DFT (r2SCAN) gives Ba5Y2Al2ZrO13 (P63/mmc) a principal EFG component Vzz at the Zr site of -3.42 ×10²¹ V/m², an asymmetry parameter η of the Zr EFG tensor of 0.00, a magnitude of CQ(Zr) of 14.6 MHz and a highest zero-field quadrupole resonance frequency of the Zr nuclei of 4.37 MHz.
DFT (r2SCAN) predicts that TbCo2In (Pmma) has an average Bader charge of Tb of 1.42 e, an average Bader charge of Co of -0.39 e and an average Bader charge of In of -0.63 e.